First-principles data

SevenNet-0 (machine-learned potential) run on NiIn4Cu2 (I4/mmm) finished: volume = 19 Å³/atom
r2SCAN meta-GGA run on Ca4AsPO (I4mm) finished: maximum phonon frequency = 502 cm⁻¹, frequency of the uppermost LO branch as q → 0 = 487 cm⁻¹, average phonon frequency ⟨ω⟩ = 202 cm⁻¹, Debye temperature ΘD based on the mean phonon frequency ⟨ω⟩ = 387 K, widest phononic band gap = 46 cm⁻¹, zero-point energy = 37.5 meV per atom
r2SCAN meta-GGA run on In3Rh2Mg4 (C2/m) finished: stiffness coefficient c11 = 109 GPa, stiffness coefficient c12 = 54.9 GPa, stiffness coefficient c13 = 38.9 GPa, stiffness coefficient c22 = 145 GPa, stiffness coefficient c23 = 62.0 GPa, stiffness coefficient c33 = 104 GPa
r²SCAN with spin–orbit coupling run on YAlO3 (Cmcm) finished: r2SCAN gap with SOC = 4.73 eV
r2SCAN meta-GGA run on HfGaAuO3 (P21/c) finished: volume = 13 Å³/atom
r2SCAN meta-GGA run on NbMgLa2O6 (P21/c) finished: phonon contribution to the Helmholtz free energy (T = 50 K) = 57 meV per atom, phonon contribution to the Helmholtz free energy (T = 100 K) = 56 meV per atom, phonon contribution to the Helmholtz free energy (T = 200 K) = 45 meV per atom, phonon contribution to the Helmholtz free energy (T = 298 K) = 27 meV per atom, phonon contribution to the Helmholtz free energy (T = 600 K) = -68 meV per atom, phonon contribution to the Helmholtz free energy (T = 1000 K) = -249 meV per atom
r²SCAN+U run on KMgMoF6 (Imma) finished: hull distance = 31 meV per atom, D_calc = 3.11 g/cm3
r2SCAN meta-GGA run on ThPt3Si (I4mm) finished: η of the EFG at Th = 0.00, principal EFG component Vzz at the Si site = -2.02 ×10²¹ V/m², η of the EFG at Si = 0.00